Calculated properties

Pd3Al in Pm-3m, cubic by PBEsol → cell volume (4 atoms) 57.05 Å³
Ta4Zr4SiGe3 in Pm, monoclinic by r2SCAN+SOC → unit cell volume (12 atoms) 220.0 Å³
SnGaCa2Ba2 in P-1, triclinic by HSE06 → unit cell volume 457.8 Å³, number of atoms in the cell 12, volume per atom 38.15 Å³
C6H14Cl4CoP2 in P2_1/c, monoclinic by HSE06+D3 → conventional cell volume 1267 Å³, number of formula units Z 4
MnFePd2 in I-4m2 by PBE (remark: not the ground state) → unit cell volume (Z = 2) 115.8 Å³
C14H15BrN2O in P-1, triclinic by r2SCAN+rVV10 → unit cell volume (66 atoms) 611.2 Å³
Ga6InSb7 in R3m, rhombohedral by PET-OMat-S (machine-learned potential) → unit cell volume (hexagonal axes) 1299 Å³, number of formula units Z 3, volume per atom 30.93 Å³
rock-salt CeN by r2SCAN → volume of the unit cell 131.1 Å³, number of formula units Z 4